Crystal & Space group & Functional & Result \\
\hline
Tl3SbS3 & R3m & PBEsol & volume of the conventional unit cell (hexagonal axes) 559.9 Å³; number of atoms in the cell 21; volume per atom 26.66 Å³ \\
RuCu & Pm$\bar{3}$m & r2SCAN & volume of the conventional unit cell 25.06 Å³; number of formula units Z 1 \\
U$_{2}$RhTl$_{8}$ & P4/mmm & PBEsol & unit cell volume 282.9 Å³; number of atoms in the cell 11 \\
Yb & Fm-3m & r2SCAN & volume of the conventional unit cell 140.5 Å³; number of atoms in the cell 4 \\
HfNbFe & Imma & r2SCAN & cell volume V (12 atoms) 198.6 Å³; volume per atom 16.55 Å³ \\
HfTi3O8 & Immm & GFN1-xTB (tight binding) & volume of the unit cell 232.9 Å³; number of formula units Z 2 \\
alpha-germanium(IV) nitride & - & r2SCAN & cell volume (Z = 4) 347.2 Å³ \\
SrAg$_{2}$Al$_{2}$ & I4/mmm & r2SCAN & conventional cell volume 221.2 Å³; number of formula units Z 2; volume per atom 22.12 Å³ \\
GaAl$_{5}$SbAs$_{5}$ & P3m1 & MS2 & cell volume V (Z = 1) 287.4 Å³ \\
Fe$_{12}$Si$_{3}$Ge & Pm$\bar{3}$m & SevenNet-0 (machine-learned potential) & volume of the unit cell 179.4 Å³; number of atoms in the cell 16 \\
Y2SiO5 & P21/c & PBEsol & unit cell volume 395.2 Å³; number of atoms in the cell 32; volume per atom 12.35 Å³ \\
LaMg$_{2}$NbN$_{4}$ & I$\bar{4}$2m & r2SCAN & unit cell volume (Z = 2) 223.0 Å³; volume per atom 13.94 Å³ \\